DFT results

Calculations on NiPd3Au7 (space group No. 8) with r2SCAN meta-GGA yield a total spin moment of 0.00 μB per formula unit.